When Na2WMoO6 (sodium tungsten molybdenum oxide) (Fm-3m) is calculated with r²SCAN, the width of the clear window above the lowest plasmon is 1.42 eV, the width of the hyperbolic range of photon energy is 0.00 eV, the chroma C* is 82, the lightness L* is 65, the redness a* is 24 and the yellowness b* is 78.